| Crystal | Symmetry | Functional | Magnetic moment per formula unit [μB] |
|---|---|---|---|
| MgPdBi2 | P3m1 | r2SCAN+rVV10 | 0.00 |